First-principles data

| crystal | symmetry | functional | result |
|---|---|---|---|
| CsCl·3H2O | P-6 | r²SCAN | conventional cell volume 196.7 Å³; number of atoms in the cell 11 |
| CoNiSn6 | R-3 | SevenNet-0 (machine-learned potential) | conventional cell volume (hexagonal axes) 559.0 Å³; number of atoms in the cell 24; volume per atom 23.29 Å³ |